First-principles data

## phosphorus trioxide (P21/c, #14)
DFT-r2SCAN results
cell volume V (20 atoms): 312.0 Å³
volume per atom: 15.60 Å³

## zinc blende manganese mononitride
DFT (LDA) results
cell volume V: 72.26 Å³
number of atoms in the cell: 8
volume per atom: 9.032 Å³